Simulation summary

r2SCAN+rVV10 gives tetragonal ordered Hg₀.₅Cd₀.₅S (P4̄m2, No. 115) (T/K = 300) a lattice thermal conductivity along the a axis within a single 100 nm grain of 1.1 W/(m·K), a lattice contribution to the thermal conductivity along b within one grain of size 100 nm of 1.1 W/(m·K) and a single-grain lattice thermal conductivity κl (c axis, 100 nm grain) of 0.62 W/(m·K).

r²SCAN predicts that orthorhombic MgRhSi (Pnma, No. 62) has an imaginary dielectric function ε2 (interband only) at 0.5 eV of 49, an imaginary dielectric function ε2 (interband only) at 0.75 eV of 33, an imaginary dielectric function ε2 (interband only) at 1 eV of 18, an imaginary dielectric function ε2 (interband only) at 1.25 eV of 21, an imaginary dielectric function ε2 (interband only) at 1.5 eV of 28 and an imaginary dielectric function ε2 (interband only) at 2 eV of 17.

r²SCAN predicts that Ge substituting for Bi in AmBi (R-3m) (1 in 14) has an electronic density of states near the Fermi level (within about 0.4 eV) of 1.807 states/eV per atom, a net spin magnetization integrated over the cell of 0.000 μB and a largest on-site spin moment of 6.569 μB.

r2SCAN+D3(BJ) gives ZnSb2S (R3m) a ρ_calc of 5.175 g/cm3, an avg. NN distance rNN of 2.569 Å, an a of 3.963 Å, a c-axis length of 24.13 Å and a mean bond length between the S site and its 3 nearest neighbours of 2.321 Å.

r2SCAN + spin-orbit coupling gives electrons in Hg5Te4Se (R3m) (remark: The undoped crystal's own electrons and holes change the coefficient by 10 μV/K or more up to 10¹⁹ per cm³ at 300 K, up to 10¹⁹ at 600 K and up to 10²⁰ at 900 K, and the second set's often at heavier doping and lower temperature too. Those values hang on the overlap, and on giving electrons and holes the same relaxation time. r2SCAN can close a real gap. HSE06 gives these bands no gap) a thermoelectric power at 300 K and a carrier density of 1e+18 cm⁻³ of -14 uV/K, a thermoelectric power at 300 K and a carrier density of 1e+19 cm⁻³ of -111 uV/K and a thermoelectric power at 300 K and a carrier density of 1e+20 cm⁻³ of -41 uV/K.

r²SCAN gives trigonal Ti₂TaHg₂N₂ (P3̄m1, No. 164) a calculated band gap of 0.00 eV.

r²SCAN gives orthorhombic La₃YS₄ (Cmmm, No. 65) a bulk modulus K of 87 GPa.

r²SCAN gives monoclinic Y₂NiCu₂ (C2/m, No. 12) a bare intraband plasma frequency ħω_p of 3.37 eV, an unscreened plasma energy (minimum over polarisation directions) of 2.92 eV, a first (lowest) plasmon energy of 12.75 eV, a plasmonic quality factor −ε1/ε2 at 633 nm of 0.40, an absorptance averaged over the solar spectrum in the opaque limit of 37 % and a daylight transmittance of a 10 nm film of 28 %.